DFT results

Crystal  Space group  Case  Theory  Result  measured
thallium palladium chloride (Tl2PdCl4)  No. 123  -  DFT (r2SCAN)  clamped-ion permittivity ε∞ computed with the r2SCAN functional 3.81  -
rock-salt KF  -  at 15 gigapascals  PET-OMAD-S (machine-learned potential)  incompressibility 97 GPa  KF (Fm-3m) at ambient pressure: bulk modulus = 31.8 GPa
CeHg2Cd  Fm-3m  -  DFT (r2SCAN)  ρ 10.98 g cm⁻³; atomization energy per atom 1.94 eV atom⁻¹  -
Zr-Re-Mn compound ZrReMn  No. 74  -  DFT (r2SCAN)  largest atomic magnetic moment 2.83 μB; μ0M 0.00 T; absolute spin polarisation at the Fermi level 0.0 %; E(lowest non-FM order) − E(FM) -26 meV per magnetic atom  -
TaNi2Ga  Fm-3m  -  DFT-LDA  E_f -0.4 eV atom⁻¹  -
LiSi2P5  No. 12  -  r2SCAN+rVV10  energy relative to the most stable decomposition products 37 meV per atom  -
SmVO4  I41/amd  temperature: 1200  PET-OMat corrected by r2SCAN, by classical dynamics  linear thermal expansivity α averaged over 300–1200 K in molecular dynamics with a DFT-corrected ML force field 6.0 ×10⁻⁶ K⁻¹  -
KHBr2  No. 140  -  r2SCAN+rVV10  energy relative to the most stable decomposition products -25 meV per atom  -
CaIrAs  P213  -  DFT (r2SCAN)  electrical resistivity of a square nanowire 8 nm wide at 300 K (r2SCAN) 71.7 μΩ·cm  -
HfZr3N4  P4/mmm  -  DFT (PBE)  E_f -1.8 eV atom⁻¹  -
KAs  P212121  -  DFT (PBE)  calculated Eg^dir 0.68 eV  -
Ba(N3)2  No. 11  -  r2SCAN+rVV10  ρ 3.31 g cm⁻³; energy relative to the most stable decomposition products 53 meV per atom; atomization energy per atom 4.72 eV atom⁻¹  density = 3.22 g/cm³